Sc2FeSi2 (space group C2/m) by r²SCAN+rVV10 → volume of the conventional unit cell (20 atoms) 326.8 Å³, volume per atom 16.34 Å³
TiVO4 (space group P21/c) by MACE-MPA-0 (machine-learned potential) → volume of the conventional unit cell 126.7 Å³, number of formula units Z 2, volume per atom 10.55 Å³
NiK2Cl5 (space group I4mm, tetragonal) by r²SCAN+rVV10 → volume of the conventional unit cell (Z = 2) 421.2 Å³
C49 HfSi2 (space group Cmcm, orthorhombic) by r²SCAN+D4 → volume of the conventional unit cell 192.6 Å³, number of atoms in the cell 12
W3Ti (space group R-3m, rhombohedral) by DFT-r2SCAN → volume of the conventional unit cell (hexagonal axes) 379.7 Å³, number of atoms in the cell 24, volume per atom 15.82 Å³
GaScCu2O4 (space group P-3m1, trigonal) by DFT-HSE06 → volume of the conventional unit cell (8 atoms) 95.20 Å³
TaBS (space group R-3m, rhombohedral) by BEEF-vdW → volume of the conventional unit cell (hexagonal axes) 265.3 Å³, number of formula units Z 6, volume per atom 14.74 Å³
CoHPO3·H2O (space group Pnma) by r²SCAN+U+rVV10 → volume of the conventional unit cell 341.6 Å³, number of atoms in the cell 36
SnAgAuBaGe (space group C2, monoclinic) by optPBE-vdW → volume of the conventional unit cell 257.7 Å³, number of atoms in the cell 10
NbRuPt4Si (space group P4/mmm) by DFT-r2SCAN → volume of the conventional unit cell 107.0 Å³, number of atoms in the cell 7
Co4MnY (space group P6/mmm, hexagonal) by DFT-r2SCAN → volume of the conventional unit cell (12 atoms) 172.0 Å³, volume per atom 14.33 Å³
ZnCdO2 (space group P-4m2, tetragonal) by revPBE+D3 → volume of the conventional unit cell 58.45 Å³, number of atoms in the cell 4
NaAuSb (space group P63/mmc) by DFT-r2SCAN → volume of the conventional unit cell 148.2 Å³, number of atoms in the cell 6
LiSi2N3 (space group Cmc2_1, orthorhombic) by DFT-HSE06 → volume of the conventional unit cell (Z = 4) 231.6 Å³, volume per atom 9.650 Å³
CsBaCl3 (space group Cmcm) by r²SCAN+rVV10 → volume of the conventional unit cell (Z = 4) 732.4 Å³
TiScCs2O3N (space group P2_1/m, monoclinic) by r²SCAN+rVV10 → volume of the conventional unit cell 290.2 Å³, number of atoms in the cell 16